PBEsol+DMFT run on Fe6BSi2 (P-62m, #189) finished: Sommerfeld constant = 182.88 mJ/(mol K²)
r²SCAN run on CoNi6Pt5 (Immm) finished: energy above the hull (EAH) = 17 meV/atom, atomization energy per atom = 5.19 eV/atom, N(E_F) = 1.18 per eV per atom, unenhanced Sommerfeld coefficient γ = 33.4 mJ/(mol K²), density ρ = 15.03 g/cm³, formation energy with SOC = -0.099 eV/atom
PBEsol+DMFT run on ZnRu2W (Fm-3m, #225), 2.5 GPa finished: Sommerfeld constant = 1.396 mJ/(mol K²)
harmonic phonons in HSE06 (as a correction to r2SCAN's) run on MoLiS2 (P-1, #2) finished: vibrational entropy at 298 K (HSE06) = 83.6 J/(mol K), isochoric phonon heat capacity at 298 K (harmonic, HSE06 hybrid functional) = 84.8 J/(mol K), upper-to-lower edge frequency ratio of the lowest phonon band gap (HSE06, 1 if no gap) = 1, ω_max(Γ) (HSE06, no LO-TO splitting) = 440 cm-1, largest imaginary phonon frequency (HSE06, given as negative, 0 if none) = 0 cm-1, lowest HSE06 optical phonon frequency at Γ (negative if imaginary) = 169 cm-1
r²SCAN run on Cu2C2N3H2Br2 (C2/c) finished: isochoric molar heat capacity at 50 K = 59 J/(mol K), isochoric molar heat capacity at 100 K = 102 J/(mol K), isochoric molar heat capacity at 200 K = 138 J/(mol K), isochoric molar heat capacity at 298 K = 161 J/(mol K), isochoric molar heat capacity at 600 K = 211 J/(mol K), isochoric molar heat capacity at 1000 K = 240 J/(mol K)
r²SCAN run on Sr2Zn3In4Sn (P-4m2) finished: energy above the hull (EAH) = 51 meV/atom, atomization energy per atom = 2.45 eV/atom, N(E_F) = 0.25 per eV per atom, unenhanced Sommerfeld coefficient γ = 5.9 mJ/(mol K²), density ρ = 6.29 g/cm³, formation energy with SOC = -0.371 eV/atom
PBEsol+DMFT run on Zr3Nb2HfGeSi2 (Amm2, #38) finished: Sommerfeld constant = 7.911 mJ/(mol K²)
PBEsol+DMFT run on Ba2V2O5 (P4/mmm) finished: Sommerfeld constant = 37.917 mJ/(mol K²)
r2SCAN+U+rVV10 run on Rb3Mo2Cl9 (P63/mmc) finished: phonon contribution to the entropy (T = 50 K) = 101 J/(mol K), phonon contribution to the entropy (T = 100 K) = 235 J/(mol K), phonon contribution to the entropy (T = 200 K) = 428 J/(mol K), phonon contribution to the entropy (T = 298 K) = 556 J/(mol K), phonon contribution to the entropy (T = 600 K) = 792 J/(mol K), phonon contribution to the entropy (T = 1000 K) = 970 J/(mol K)
r²SCAN run on CuEuSF (P4/nmm, #129) finished: phonon contribution to the entropy (T = 50 K) = 18.0 J/(mol K), phonon contribution to the entropy (T = 100 K) = 50.8 J/(mol K), phonon contribution to the entropy (T = 200 K) = 102.8 J/(mol K), phonon contribution to the entropy (T = 298 K) = 138.8 J/(mol K), phonon contribution to the entropy (T = 600 K) = 206.0 J/(mol K), phonon contribution to the entropy (T = 1000 K) = 256.4 J/(mol K)
r²SCAN run on Co4NbTi (F-43m, #216) finished: energy above the hull (EAH) = 60 meV/atom, atomization energy per atom = 5.12 eV/atom, N(E_F) = 1.04 per eV per atom, unenhanced Sommerfeld coefficient γ = 14.64 mJ/(mol K²), density ρ = 8.23 g/cm³
r²SCAN run on In2Zn9Ca (R-3m, #166) finished: energy above the hull (EAH) = 88 meV/atom, atomization energy per atom = 1.79 eV/atom, N(E_F) = 0.33 per eV per atom, unenhanced Sommerfeld coefficient γ = 9.2 mJ/(mol K²), density ρ = 6.89 g/cm³
r2SCAN+rVV10 run on C6H10CdCl4N2 (P21/c, #14) finished: phonon contribution to the entropy (T = 50 K) = 46 J/(mol K), phonon contribution to the entropy (T = 100 K) = 122 J/(mol K), phonon contribution to the entropy (T = 200 K) = 242 J/(mol K), phonon contribution to the entropy (T = 298 K) = 336 J/(mol K), phonon contribution to the entropy (T = 600 K) = 554 J/(mol K), phonon contribution to the entropy (T = 1000 K) = 766 J/(mol K)
r²SCAN run on NiNb4Si (P4/mcc, #124) finished: energy above the hull (EAH) = 41 meV/atom, atomization energy per atom = 6.24 eV/atom, N(E_F) = 0.86 per eV per atom, unenhanced Sommerfeld coefficient γ = 12.12 mJ/(mol K²), density ρ = 7.96 g/cm³
PET-OMAD-S (machine-learned potential) run on MgAs2O6 (P-31m, #162) finished: lowest zone-center optical phonon frequency (negative if imaginary) = 186.3 cm-1, mean linear expansion coefficient α at 300 K = 8.321 ppm/K, linear thermal expansivity normal to the c-axis at 300 K = 6.123 ppm/K, linear expansion coefficient α_∥c at 300 K = 12.72 ppm/K, average Grüneisen parameter at 300 K = 1.147, isobaric heat capacity at 300 K = 156.69 J/(mol K)
PBEsol+DMFT run on V2Zr2S7Se (Cm, #8) finished: Sommerfeld constant = 63.96 mJ/(mol K²)